First-principles data

| compound | symmetry | theory | remark | result |
|---|---|---|---|---|
| tetragonal AgCuBr2 | P4/mmm, No. 123 | r²SCAN | - | cell volume V (Z = 1) 87.73 Å³; volume per atom 21.93 Å³ |
| tetragonal silicon disulfide (SiS2) | P4_2/mnm, No. 136 | r²SCAN | - | volume of the unit cell (Z = 2) 106.6 Å³ |
| rhombohedral Hg3MgTe4 | R3m, No. 160 | optB88-vdW | doubtful: the cell isn't fully relaxed | unit-cell volume (hexagonal axes) 886.4 Å³; number of formula units Z 3; volume per atom 36.93 Å³ |
| hexagonal Ru5B2 | P6_3/mmc, No. 194 | r²SCAN | - | unit cell volume (Z = 2) 162.5 Å³ |
| orthorhombic VTaBa2N6 | Amm2, No. 38 | PET-OMat-S (machine-learned potential) | - | cell volume (Z = 2) 341.2 Å³; volume per atom 17.06 Å³ |
| cubic Ni4LaSc | F-43m, No. 216 | r²SCAN+rVV10 | - | unit cell volume (Z = 4) 353.4 Å³ |
| rhombohedral Pd2BaGe | R-3m, No. 166 | PBEsol | - | unit cell volume (hexagonal axes) 273.9 Å³; number of atoms in the cell 12 |
| Rb2KFeF5 | Fmmm | r²SCAN+U | - | volume of the unit cell (72 atoms) 1310 Å³; volume per atom 18.20 Å³ |
| Hf2NbIr9 | P-3m1 | r²SCAN | - | unit-cell volume 181.7 Å³; number of atoms in the cell 12; volume per atom 15.14 Å³ |
| rhombohedral NaSbTe2 | R-3m, No. 166 | CHGNet 0.3.0 (machine-learned potential) | - | conventional cell volume (hexagonal axes) 385.6 Å³; number of atoms in the cell 12; volume per atom 32.14 Å³ |
| orthorhombic CsTcO2HF2 | Pnma, No. 62 | HSE06 | - | unit cell volume (28 atoms) 403.5 Å³ |
| monoclinic La4AsPSe2 | C2, No. 5 | r²SCAN | - | volume of the unit cell 917.2 Å³; number of atoms in the cell 32 |
| cubic zinc oxide (ZnO) | F-43m, No. 216 | PET-OMat-S (machine-learned potential) | - | cell volume (8 atoms) 99.17 Å³ |
| monoclinic AsTaBr8 | P2/m, No. 10 | PBE+D3(BJ) | - | unit cell volume 297.5 Å³; number of atoms in the cell 10 |
| InNbO4 | P2/c | r²SCAN+D3(BJ) | - | cell volume V (12 atoms) 144.0 Å³ |
| LuNbO4 | P2/c | PBEsol | - | volume of the conventional unit cell (Z = 2) 140.0 Å³; volume per atom 11.67 Å³ |
| rhombohedral MoTa4Se10 | R3m, No. 160 | rVV10 | - | unit cell volume (hexagonal axes) 1013 Å³; number of atoms in the cell 45; volume per atom 22.50 Å³ |
| orthorhombic RhRbCs2O2 | Pnnm, No. 58 | r²SCAN+rVV10 | - | unit cell volume 323.4 Å³; number of atoms in the cell 12 |
| orthorhombic ScSbS3 | Pnma, No. 62 | r²SCAN | - | cell volume V (20 atoms) 473.8 Å³ |
| hexagonal VMnS2Se2 | P-6m2, No. 187 | PBE+D3(BJ) | not the ground state | unit-cell volume 103.7 Å³; number of atoms in the cell 6 |
| rhombohedral Zn2HgSn2Se5 | R3m, No. 160 | SevenNet-l3i5 (machine-learned potential) | - | cell volume (hexagonal axes) 897.7 Å³; number of atoms in the cell 30; volume per atom 29.92 Å³ |
| Ag2MgSnCl6 | R3 | PBE0 | - | unit cell volume (hexagonal axes) 752.4 Å³; number of atoms in the cell 30 |
| tetragonal LiNaSeO4 | I-4, No. 82 | MACE-MPA-0 (machine-learned potential) | - | unit cell volume (14 atoms) 216.9 Å³; volume per atom 15.50 Å³ |
| monoclinic Mn3KO6 | Cm, No. 8 | r²SCAN+U | - | unit-cell volume 281.8 Å³; number of formula units Z 2 |
| cubic GaCo2V12Si | Fm-3, No. 202 | r²SCAN | - | volume of the conventional unit cell (64 atoms) 812.2 Å³ |
| TiMo2W3PtAl | P1 | HSE06 | - | unit cell volume 122.8 Å³; number of atoms in the cell 8 |
| monoclinic GaTiHfSi2 | Cm, No. 8 | PBEsol | - | unit cell volume (Z = 2) 156.8 Å³ |
| rhombohedral Al5Ga2P4As3 | R3m, No. 160 | PBEsol | - | unit-cell volume (hexagonal axes) 899.1 Å³; number of atoms in the cell 42 |
| trigonal Ce2O2S | P-3m1, No. 164 | PBE | - | unit cell volume 92.13 Å³; number of formula units Z 1 |
| cubic InTlFr2Br6 | Fm-3m, No. 225 | PBEsol+D3(BJ)-ATM+SOC | - | unit cell volume 1449 Å³; number of atoms in the cell 40 |
| triclinic C12H4F4Cl2Se2 | P-1, No. 2 | HSE06+D3 | - | unit cell volume (Z = 1) 335.9 Å³; volume per atom 14.00 Å³ |
| hexagonal tin ditelluride (SnTe2) | P6_3mc, No. 186 | optB88-vdW | doubtful: it relaxed to a cell whose proportions differ from the given one's by over 8% | volume of the unit cell 197.2 Å³; number of formula units Z 2; volume per atom 32.87 Å³ |